According to r2SCAN meta-GGA, Ba3H6ORu (space group P4/mbm) has a wavenumber of the strongest IR band of 1486 cm^-1, an integrated molar absorption coefficient of the strongest IR line of 4828 km/mol per formula unit, a volume-normalised total infrared band strength of 79.12 km/mol per Å³, a relative contribution of the strongest band to the total infrared intensity of 38 % and an ω_max(Γ) without LO-TO splitting of 1816 cm^-1.